{"compound": "PtWSe4", "space_group": "P312, trigonal", "method": "rev-vdW-DF2", "formation energy per atom [eV/atom]": -0.46}
{"compound": "GeSe", "space_group": "Pm, monoclinic", "method": "optB86b-vdW", "formation energy per atom [eV/atom]": -0.23, "experiment": "GeSe (Pnma): formation enthalpy = -50.3 kJ/mol (298.15 K)"}
{"compound": "Pt2Cu", "space_group": "Cmcm", "method": "PET-OMat-S (machine-learned potential)", "formation energy per atom [eV/atom]": -0.11}
{"compound": "Nd2Fe3CoSi4", "space_group": "C222, orthorhombic", "method": "r²SCAN", "formation energy per atom [eV/atom]": -0.54}
{"compound": "tetragonal TlInSe2", "method": "r²SCAN", "formation energy per atom [eV/atom]": -0.68}
{"compound": "DyZn3P3", "space_group": "P63/mmc, hexagonal", "method": "r²SCAN", "formation energy per atom [eV/atom]": -0.75}
{"compound": "BaY2S4", "space_group": "Pnma, orthorhombic", "method": "r2SCAN+rVV10", "formation energy per atom [eV/atom]": -2.51}
{"compound": "PtS", "space_group": "F-43m, cubic", "method": "PBEsol", "formation energy per atom [eV/atom]": -0.01, "experiment": "PtS (P42/mmc): formation enthalpy = -20.18 kcal/mol (298 K)"}
{"compound": "TmAsO4", "space_group": "I41/amd, tetragonal", "method": "r²SCAN", "formation energy per atom [eV/atom]": -2.64}
{"compound": "TaNb3Au6", "space_group": "Amm2", "method": "r²SCAN", "formation energy per atom [eV/atom]": -0.13}
{"compound": "BaTb2O4", "space_group": "Pnma", "method": "r2SCAN+rVV10", "formation energy per atom [eV/atom]": -3.66}
{"compound": "BaCu2SnSe4", "space_group": "Ama2", "method": "r2SCAN+rVV10", "formation energy per atom [eV/atom]": -0.87}
{"compound": "Fe2Rh3Pt2", "space_group": "C2/m, monoclinic", "method": "HSE06", "remark": "not the ground state", "formation energy per atom [eV/atom]": -0.35}
{"compound": "BaCu2GaSe4", "space_group": "I-42m", "method": "r²SCAN", "formation energy per atom [eV/atom]": -0.88}
{"compound": "LiMoO2", "space_group": "P-1, triclinic", "method": "HSE06", "formation energy per atom [eV/atom]": -1.96}
{"compound": "InGeI2Br", "space_group": "Cm, monoclinic", "method": "HSE06", "formation energy per atom [eV/atom]": -0.53}